{"formula": "orthorhombic C₁₁H₁₀Cl₂N₄OZn", "sg": "Fdd2", "xc": "r²SCAN+rVV10", "EFG Vzz (Zn) [×10²¹ V/m²]": 0.87, "asymmetry parameter of the electric field gradient at Zn": 0.55, "absolute value of the nuclear quadrupole coupling constant of zinc [MHz]": 2.58, "max. NQR freq. (Zn) [MHz]": 0.734, "EFG Vzz (O) [×10²¹ V/m²]": -13.2, "asymmetry parameter of the electric field gradient at O": 0.52}
{"formula": "tetragonal ordered Hg₀.₅Zn₀.₅Te", "sg": "P-4m2", "case": "Te_Zn defect", "xc": "r²SCAN+rVV10 with HSE06 band edges", "remark": "further charges may be stable", "zero-phonon transition energy for electron capture by the q = +1 defect [eV]": 0.72, "lattice reorganization energy λ (e⁻ capture, initial q = +1) [eV]": 0.37, "average phonon energy ⟨ħω⟩ for electron trapping at a defect of charge +1 [meV]": 13, "lower bound to the Huang-Rhys S factor for electron capture at a centre in charge state +1": 28.9, "classical barrier for electron capture by multiphonon emission at a center of charge +1 [eV]": 0.08, "peak emission energy Eem for electron capture at charge +1 (if radiative) [eV]": 0.35}